In2TeSe4 in I4/m, C replacing Se / r²SCAN+rVV10, against HSE06's band edges / defect's donor level, below the conduction-band bottom: 1.54 eV / defect's acceptor level, above the valence-band top: 1.02 eV / defect's deepest level, from the nearer band edge: 1.02 eV